With r2SCAN, we obtain for Y2Zn17 in R-3m a mean Bader basin volume V_Bader of Y of 16.4 Å3 and a mean Bader basin volume V_Bader of Zn of 15.3 Å3.

Calculations on CaAgSb in Pnma, orthorhombic with r2SCAN yield a shortest Ag–Sb bond length of 2.87 angstrom and a shortest Ca–Sb bond length of 3.18 angstrom.

Calculations on Mg6Ag5 in Immm, orthorhombic with r2SCAN yield a rigidity modulus of 24.9 GPa, a modulus of elasticity of 65.8 GPa, a Poisson ratio of 0.32, a crystal density of 5.38 g/cm^3, an inverse volume compressibility of 61.2 GPa and a universal anisotropy of 1.1.

With r2SCAN, we obtain for kesterite Ag2ZnSiS4 an electronic part of the relative permittivity (εel) of 5.92.